DFT results

* rhombohedral Fe3GaN [R-3m, #166]: r²SCAN cell volume V (hexagonal axes, Z = 3) 167.1 Å³
* cubic LaHg2Cd [Fm-3m, #225]: r²SCAN cell volume V (16 atoms) 403.7 Å³